First-principles data

crystal & symmetry & functional & result \\
\hline
Rb2K5Au3O2 & I4/mmm & DFT (r2SCAN) & electron density-of-states effective mass 1.7 mₑ; N$_c$ at 300 K 5.8e+19 per cm³; CB1–CB2 separation 0.21 eV; effective mass of holes 2.3 mₑ; hole DOS mass m$_{dh}$ 7.8 mₑ; effective density of states in the valence band at 300 K 5.5e+20 per cm³ \\
Li2Cr(CO3)(PO4) & P21 & r²SCAN+U & electron density-of-states effective mass 15 mₑ; N$_c$ at 300 K 1.4e+21 per cm³; energy offset of the next same-spin conduction band 0.02 eV; effective mass of holes 29 mₑ; hole DOS mass m$_{dh}$ 15 mₑ; effective density of states in the valence band at 300 K 1.5e+21 per cm³ \\
tetragonal perovskite MnCaO$_3$ & - & r²SCAN+U & electron density-of-states effective mass 0.94 mₑ; N$_c$ at 300 K 2.3e+19 per cm³; energy offset of the next same-spin conduction band 0.50 eV; effective mass of holes 2.0 mₑ; hole DOS mass m$_{dh}$ 6.1 mₑ; effective density of states in the valence band at 300 K 3.7e+20 per cm³ \\
KNaSrCl4 & Imma & r²SCAN+rVV10 & electron density-of-states effective mass 0.49 mₑ; N$_c$ at 300 K 8.6e+18 per cm³; CB1–CB2 separation 1.39 eV; effective mass of holes 6.7 mₑ; hole DOS mass m$_{dh}$ 6.6 mₑ; effective density of states in the valence band at 300 K 4.2e+20 per cm³ \\
Na$_3$SeF & #221 & DFT (r2SCAN) & electron density-of-states effective mass 0.29 mₑ; N$_c$ at 300 K 3.9e+18 per cm³; CB1–CB2 separation 2.70 eV; effective mass of holes 1.2 mₑ; hole DOS mass m$_{dh}$ 5.3 mₑ; effective density of states in the valence band at 300 K 3.1e+20 per cm³ \\
Cs$_4$Sb$_2$O$_5$ & #8 & r²SCAN+rVV10 & electron density-of-states effective mass 2.0 mₑ; N$_c$ at 300 K 7e+19 per cm³; CB1–CB2 separation 0.12 eV; effective mass of holes 3.1 mₑ; hole DOS mass m$_{dh}$ 3.0 mₑ; effective density of states in the valence band at 300 K 1.3e+20 per cm³ \\
HgFrPo & #71 & r²SCAN+rVV10 & electron density-of-states effective mass 0.57 mₑ; N$_c$ at 300 K 1.1e+19 per cm³; CB1–CB2 separation 1.32 eV; effective mass of holes 0.17 mₑ; hole DOS mass m$_{dh}$ 1.2 mₑ; effective density of states in the valence band at 300 K 3.5e+19 per cm³ \\
PdTeO$_4$ & #14 & DFT (r2SCAN) & electron density-of-states effective mass 0.80 mₑ; N$_c$ at 300 K 1.8e+19 per cm³; energy offset of the next same-spin conduction band 0.63 eV; effective mass of holes 2.2 mₑ; hole DOS mass m$_{dh}$ 6.8 mₑ; effective density of states in the valence band at 300 K 4.4e+20 per cm³ \\
La2Se2S & Cmc21 & r²SCAN+rVV10 & electron density-of-states effective mass 0.47 mₑ; N$_c$ at 300 K 8.2e+18 per cm³; CB1–CB2 separation 0.96 eV; effective mass of holes 0.74 mₑ; hole DOS mass m$_{dh}$ 1.0 mₑ; effective density of states in the valence band at 300 K 2.5e+19 per cm³ \\
RuHCl$_6$ & #12 & r²SCAN+rVV10 & electron density-of-states effective mass 5.3 mₑ; N$_c$ at 300 K 3.1e+20 per cm³; energy offset of the next same-spin conduction band 0.03 eV; effective mass of holes 2.8 mₑ; hole DOS mass m$_{dh}$ 3.2 mₑ; effective density of states in the valence band at 300 K 1.4e+20 per cm³ \\
manganese indium protactinium oxide (Mn$_2$InPaO$_6$) & #146 & r²SCAN+U & electron density-of-states effective mass 32 mₑ; N$_c$ at 300 K 4.6e+21 per cm³; energy offset of the next same-spin conduction band 0.24 eV; energy separation to the opposite-spin conduction band minimum 0.01 eV; effective mass of holes 4.9 mₑ; hole DOS mass m$_{dh}$ 6.0 mₑ \\
Rb$_8$OBr$_3$Cl$_3$ & #166 & r²SCAN+rVV10 & electron density-of-states effective mass 0.52 mₑ; N$_c$ at 300 K 9.3e+18 per cm³; CB1–CB2 separation 1.51 eV; hole DOS mass m$_{dh}$ 40 mₑ; effective density of states in the valence band at 300 K 6.3e+21 per cm³; energy separation ΔE to the next valence band 0.00 eV \\
K$_3$S$_3$O$_{11}$H & #14 & DFT (r2SCAN) & electron density-of-states effective mass 0.61 mₑ; N$_c$ at 300 K 1.2e+19 per cm³; CB1–CB2 separation 0.65 eV; effective mass of holes 40 mₑ; hole DOS mass m$_{dh}$ 13 mₑ; effective density of states in the valence band at 300 K 1.2e+21 per cm³ \\
lithium palladium fluoride (Li$_2$PdF$_5$) & #63 & DFT (r2SCAN) & electron density-of-states effective mass 3.9 mₑ; N$_c$ at 300 K 2e+20 per cm³; energy offset of the next same-spin conduction band 0.07 eV; effective mass of holes 0.97 mₑ; hole DOS mass m$_{dh}$ 5.9 mₑ; effective density of states in the valence band at 300 K 3.6e+20 per cm³ \\
cesium chromium uranium oxide (CsCrUO$_6$) & #14 & r²SCAN+U & electron density-of-states effective mass 17 mₑ; N$_c$ at 300 K 1.8e+21 per cm³; energy offset of the next same-spin conduction band 0.03 eV; effective mass of holes 33 mₑ; hole DOS mass m$_{dh}$ 15 mₑ; effective density of states in the valence band at 300 K 1.5e+21 per cm³ \\
clinopyroxene MnCaSi$_2$O$_6$ & - & r²SCAN+U & electron density-of-states effective mass 0.44 mₑ; N$_c$ at 300 K 7.3e+18 per cm³; energy offset of the next same-spin conduction band 1.32 eV; effective mass of holes 5.2 mₑ; hole DOS mass m$_{dh}$ 8.8 mₑ; effective density of states in the valence band at 300 K 6.6e+20 per cm³ \\